Calculated properties

Calculations on Zr3TiP2Se4 [Pm] with rev-vdW-DF2 yield a conventional cell volume of 215.6 Å³ and a number of atoms in the cell of 10.